First-principles data

HfPt2Au in I4/mmm (-1% biaxial strain in the (001) plane) was studied in PBEsol, where its density of states within about 0.2 eV of the Fermi energy equals 0.296 states/eV per atom, its average Fermi velocity equals 6.859 10⁵ m/s, its strain-induced change in total energy equals 3.017 meV per atom and its mean in-plane stress (negative in compression) equals -3.073 GPa.

Within r2SCAN, the TiIr/germanium(111) interface is found to have a specific interfacial energy of 0.68 J/m^2.

Within r2SCAN, ScHf5Ru4 in P4/mmm is found to have a shortest Hf–Ru distance of 2.78 Å and a shortest Sc–Hf distance of 3.18 Å.

Within r²SCAN+rVV10, K8Br5Cl3 in R-3m is found to have an EFG Vzz (Cl) of 0.38 ×10²¹ V/m², a Cl quadrupolar asymmetry parameter ηQ of 0.93, a magnitude of e²qQ/h at the Cl site of 0.757 MHz and a highest Cl NQR frequency of 0.430 MHz.

TlGeSbBr6(11-20) surface in P312 (14.3 Å thick film) was studied in PBEsol, where its surface electron affinity (EA) equals 4.01 eV.

BaNi5 in P6/mmm was studied in r2SCAN, where its net magnetization equals 0.41 Bohr magnetons per atom.

Within r²SCAN+rVV10, K2NaAgCl4 in Imma is found to have an average electron effective mass of 0.43 m_e.

Within r2SCAN, Chevrel-phase CeMo6Se8 is found to have a calculated density of 7.07 g/cc.